Simulation summary

CaBi2Te4 in R-3m | derived from perturbation theory for the dielectric response (r²SCAN) | largest principal refractive index 3.93 | mean Born charge of Bi 4.80 e